DFT results

compound	symmetry	system	functional	remark	result
Ag3Ga4	P-1	-	r²SCAN	-	C24 29.2 GPa; C25 -0.5 GPa; C26 -1.1 GPa; C34 13.3 GPa; C35 -2.0 GPa; C36 -0.3 GPa
RbBaP	P4̄2₁m	-	r2SCAN+rVV10	-	formation energy per atom -0.8 eV per atom
manganese(II) tantalate	P2/c	-	r2SCAN+U	-	net magnetization 0.0 Bohr magnetons per atom
Ca₂Ru₃O₈	C2/m	-	PBEsol	-	a-axis length 11.18 angstrom; unit cell dimension b 5.647 angstrom; c-axis length 5.364 angstrom
Na2Lu2B2TeO10	P21/c	-	r²SCAN	-	C46 3.9 GPa
Nb₆FeSn	Pm3̄	-	r²SCAN	-	Nb-site V_zz 11.9 ×10²¹ V/m²; asymmetry parameter of the electric field gradient at Nb 0.64; magnitude of e²qQ/h at the Nb site 92.5 MHz; maximum niobium nuclear quadrupole resonance (NQR) frequency 14.9 MHz; Fe-site V_zz 0.45 ×10²¹ V/m²; asymmetry parameter of the electric field gradient at Fe 0.90
LiCu2Si	Fm-3m	at 5 GPa	LDA	-	lowest optical-branch frequency at the BZ center (negative for an imaginary mode) 160.5 cm^-1
KCu₂As	I4₁/amd	-	r2SCAN+rVV10	-	bulk modulus B 41 GPa
Ca₂HfO₄	Pbam	-	r²SCAN	-	bandgap pressure coefficient α_P 8.0 meV/GPa; theoretical band-gap deformation potential dE_g/d ln V -1.08 eV; theoretical derivative of the smallest direct gap with respect to ln V -1.08 eV; bulk modulus B 135 GPa
BaLaCuSeS₂	Cmcm	-	r2SCAN+rVV10	has imaginary modes	most negative vibrational frequency of the lattice -30 cm^-1; largest phonon frequency in the Brillouin zone 283 cm^-1; maximum ω_LO(Γ) 283 cm^-1
W₄MoCr	P4/mmm	-	r²SCAN	-	Drude plasma energy ħΩ_p 6.55 eV; RMS Fermi velocity 7.22 ×10⁵ m/s; ρ_0 × λ 8.71 ×10⁻¹⁶ Ω m²; ħω_p,min 6.53 eV; largest principal value of ω_p 6.56 eV; ρ × λ (best axis) 8.41 ×10⁻¹⁶ Ω m²
Ni₃PdSi₄ (001)	Pmm2	terminated by NiPd over 2 Si	r²SCAN	-	vacuum work function 4.2 eV
MgBe2Te3	Cc	-	r2SCAN+rVV10	-	n(Te 5s) per atom summed over filled states 1.6; mean energy of the filled tellurium 5s states measured from the valence band edge -10.78 eV; n(Te 5p) per atom summed over filled states 4.5; mean energy of the filled tellurium 5p states measured from the valence band edge -2.30 eV
Ca₁₃Ir₂	P1̄	-	r²SCAN	-	C24 -0.6 GPa; C25 -1.0 GPa; C26 -2.2 GPa; C34 0.0 GPa; C35 1.5 GPa; C36 1.1 GPa
IrO2 on Ga2AsP(001)	-	-	r²SCAN	-	interface energy per unit area -0.77 J/m²
Hf₂N₂S	Immm	evaluated at temperature T = 300 K	r²SCAN	-	κ_lat (a axis) 20 W/mK; lattice thermal conductivity along the b axis 18 W/mK; lattice thermal conductivity along the c axis 8.7 W/mK
Y6BTe5	C2/m	-	r2SCAN+rVV10	-	theoretical band-gap energy (incl. SOC) 0.00 eV
InP(111)B on top of YSF(0001)	-	-	r2SCAN+rVV10	-	ideal work of separation 0.631 J/m²; shortest interatomic distance across the interface 2.14 angstrom; interface dipole barrier -0.502 eV
ordered Cd₀.₂₅Zn₀.₇₅O	R3̄m	-	PBEsol+D3	doubtful	hole effective mass (harmonic mean over directions) 0.751 m₀
ErSeF	Pnma	-	r2SCAN shifted to the HSE06 gap	4f levels left out	direct absorption edge (α = 1 μm⁻¹) 3.37 eV; theoretical optical absorption onset relative to E_g 0.47 eV; direct absorption edge (α = 10 μm⁻¹) 3.93 eV; direct absorption coefficient at 589 nm 0.00 per μm; limiting efficiency of a 0.5-micrometre-thick solar cell based on the direct absorption spectrum 1.9 %
Ca₂Sc₃Ge₄	Pnma	-	r²SCAN	-	Ca-site V_zz 1.56 ×10²¹ V/m²; asymmetry parameter of the electric field gradient at Ca 0.42; magnitude of e²qQ/h at the Ca site 1.54 MHz; maximum calcium nuclear quadrupole resonance (NQR) frequency 0.323 MHz
Sc₃PdGa₃Ge₂	P6̄2m	-	r²SCAN	-	imaginary part of the dielectric constant due to interband transitions at 0.5 eV 38; imaginary part of the dielectric constant due to interband transitions at 0.75 eV 17; imaginary part of the dielectric constant due to interband transitions at 1 eV 26; imaginary part of the dielectric constant due to interband transitions at 1.25 eV 23; imaginary part of the dielectric constant due to interband transitions at 1.5 eV 22; imaginary part of the dielectric constant due to interband transitions at 2 eV 25
Cu₃Co₃Te₂O₁₂	I2₁3	-	r2SCAN+U	-	bulk modulus B 162 GPa
CoF2	P42/mnm	at 600 K	r2SCAN+U	-	κ_lat (a axis) 3.9 W/mK; lattice thermal conductivity along the b axis 3.9 W/mK; lattice thermal conductivity along the c axis 6.3 W/mK